compound; space group; functional; ωp [eV]; rms Fermi velocity [×10⁶ m/s]; N(EF) for both spins [per eV per atom]; λe-ph; λtr; energy below which phonons contribute 50% of the transport coupling constant λtr [meV]
HoPtSi; Pnma, #62; r²SCAN; 4.2; 0.56; 0.39; 0.50; 0.51; 12